crystal & space group & functional & result \\
\hline
PuPt$_2$ & Fd-3m, No. 227 & DFT (r2SCAN) & mean Bader charge (Pu) 1.40 e; mean Bader charge (Pt) -0.70 e \\
MnNb$_3$(PO$_4$)$_6$ & P1, No. 1 & r2SCAN+U & mean Bader charge (Mn) 2.04 e; mean Bader charge (Nb) 3.03 e; mean Bader charge (P) 3.91 e; mean Bader charge (O) -1.44 e \\
Na$_5$HfAs$_3$ & P2$_1$/c, No. 14 & DFT (r2SCAN) & mean Bader charge (Na) 0.81 e; mean Bader charge (Hf) 1.67 e; mean Bader charge (As) -1.91 e \\
Cs$_3$Ag(PO$_4$)$_2$ & C2/m, No. 12 & DFT (r2SCAN) & mean Bader charge (Cs) 0.90 e; mean Bader charge (Ag) 1.24 e; mean Bader charge (P) 3.83 e; mean Bader charge (O) -1.45 e \\